Calculated properties

## zinc-blende AlP (space group F-43m), Cr on Al's site
the study of a defect (r2SCAN, along one configuration coordinate) results
defect luminescence FWHM at 300 K: 0.31 eV
defect Huang-Rhys factor S: 6.7